{"formula": "P41212 SiO2(100) on F-43m ZnSe(110)", "xc": "r2SCAN+rVV10", "shortest interatomic distance across the interface [Å]": 1.84}
{"formula": "zinc-blende GaAs", "sg": "F-43m", "case": "+4.5% uniaxial strain along [001], other dimensions held", "lab value": "unstrained GaAs (F-43m): band gap = 1.43 eV (bulk)", "xc": "r2SCANh", "calculated direct band gap [eV]": 0.970}
{"formula": "NiₓMg₁₋ₓTa₂O₆ (x = 0.333)", "sg": "P4₂/mnm", "case": "chemically disordered alloy", "xc": "r2SCAN+U", "average volume per atom [Å^3/atom]": 11}
{"formula": "orthorhombic CeSeS", "sg": "Immm", "xc": "r2SCAN", "nearest-neighbour Se–Se distance [Å]": 2.70, "distance between the nearest cerium and sulfur atoms [Å]": 2.78}
{"formula": "Pm3̄m SrTl (110)/R3m BaTiO₃ (112̄0) junction", "xc": "r2SCAN+rVV10", "shortest interatomic distance across the interface [Å]": 2.46, "interface dipole [eV]": -0.424}
{"formula": "BaMg2Cu", "sg": "Cmcm", "xc": "r2SCAN", "shear modulus [GPa]": 16.1, "Young's modulus (Y) [GPa]": 40.4, "Poisson coefficient": 0.25, "mass density [g cm⁻³]": 3.76, "bulk modulus B [GPa]": 25.4, "A_U": 1.2}
{"formula": "monoclinic MnTl₂CsI₈", "sg": "P2/m", "xc": "r2SCAN+U+rVV10", "net magnetic moment μ [μB per atom]": 0.4}
{"formula": "CaIrZn", "sg": "C2/m", "xc": "r2SCAN", "DOS at E_F with SOC [per eV per atom]": 0.21, "E_coh (SOC) [eV/atom]": 3.75}
{"formula": "orthorhombic PtCaGeSi", "sg": "Cmcm", "xc": "r2SCAN", "EFG tensor eigenvalue V_zz for Ca [×10²¹ V/m²]": 1.55, "(V_xx − V_yy)/V_zz at the Ca site": 0.27, "unsigned quadrupole coupling constant (QCC) of Ca [MHz]": 1.53, "highest pure quadrupole resonance frequency of calcium [MHz]": 0.326, "EFG tensor eigenvalue V_zz for Ge [×10²¹ V/m²]": 5.46}
{"formula": "rhombohedral Sn₄ZnCo₂", "sg": "R3̄m", "xc": "r2SCAN", "a-axis length [Å]": 4.215, "lattice parameter c [Å]": 26.00}
{"formula": "monoclinic Al₂Ag₄Ba₃", "sg": "C2/m", "xc": "r2SCAN", "free-carrier plasma energy without interband screening [eV]": 2.64, "lowest unscreened intraband plasma energy over electric-field directions [eV]": 2.01, "lowest plasmon frequency [eV]": 7.95, "plasmonic quality factor −ε_1/ε_2 at 633 nm": 0.43, "solar absorptance of an opaque sample [%]": 41, "daylight transmission at 10 nm thickness [%]": 39}
{"formula": "rhombohedral Al₉Pd₃Y", "sg": "R32", "xc": "r2SCAN", "real part ε_1 of the complex permittivity for 633 nm light": 7.8, "imaginary part of the dielectric function at 633 nm": 22}
{"formula": "monoclinic TaSr₂Na₃O₆", "sg": "C2/m", "case": "for T = 300 K", "xc": "r2SCAN", "median mean free path of heat-carrying phonons [nm]": 48, "median v_g (heat carriers) [km/s]": 3.2, "median lifetime of heat-carrying phonons [ps]": 15}
{"formula": "triclinic V₁₆BeAg₈Ca₃O₄₈", "sg": "P1", "case": "(001) facet", "xc": "r2SCAN", "remark": "perhaps lowered by a distortion", "surface energy σ [J m-2]": 0.6}
{"formula": "monoclinic NbBa₂N₃", "sg": "C2/c", "xc": "HSE06", "calculated minimum direct band gap [eV]": 2.95, "calculated energy gap including spin-orbit interaction [eV]": 2.93}
{"formula": "orthorhombic Pa₂RbS₅", "sg": "Immm", "xc": "r2SCAN+rVV10", "E_form [eV/atom]": -1.9}
{"formula": "tetragonal Ga₃Ta₅", "sg": "I4/mcm", "case": "(110) in-plane biaxial strain of +0.8%", "xc": "PET-MAD-S 1.6 (machine-learned potential)", "energy difference ΔE with respect to the unstrained lattice [meV/atom]": 2.066, "average in-plane stress (σ_xx + σ_yy)/2 (tensile > 0) [GPa]": 2.471}
{"formula": "rhombohedral Mo₅Ta₂", "sg": "R3̄m", "xc": "r2SCAN", "DOS near E_F (about ±0.2 eV) [states/eV per atom]": 0.418}
{"formula": "trigonal Ca₃P₆O₆N₈", "sg": "P3̄", "xc": "HSE06", "calculated E_gap [eV]": 5.8}
{"formula": "orthorhombic Sn₂Ba₅As₆", "sg": "Pbam", "xc": "r2SCAN+rVV10", "distance between the nearest tin and arsenic atoms [Å]": 2.62, "distance between the nearest barium and arsenic atoms [Å]": 3.24}
{"formula": "γ-tricalcium orthophosphate", "xc": "r2SCAN", "distance between the nearest phosphorus and oxygen atoms [Å]": 1.52, "distance between the nearest calcium and oxygen atoms [Å]": 2.24}
{"formula": "orthorhombic Dy₄O₄Se₃", "sg": "Amm2", "xc": "r2SCAN", "conduction-band effective mass along a [m_0]": 0.080, "effective electron mass in the b direction [m_0]": 1.8, "m_e*[001] [m_0]": 5.2}
{"formula": "Rb2B12H12", "sg": "Fm-3", "case": "electrons", "xc": "HSE06 with spin–orbit coupling", "maximum power factor divided by relaxation time at 300 K [×10¹⁰ W/(m K² s)]": 3.1, "maximum power factor divided by relaxation time at 600 K [×10¹⁰ W/(m K² s)]": 8.5, "maximum power factor divided by relaxation time at 900 K [×10¹⁰ W/(m K² s)]": 15}
{"formula": "tetragonal CdRb₂CsH₅", "sg": "I4/mcm", "case": "Rb_Cd", "xc": "r2SCAN with HSE06 band edges", "(+/3+) transition level above the valence band [eV]": 1.15, "(+/3+) transition level below the conduction band [eV]": 2.63}